First-principles data

Calculations on the nickel gallium antimonide Ni6GaSb in P4/mmm, tetragonal with r²SCAN yield a calculated E_gap with SO coupling of 0.00 eV.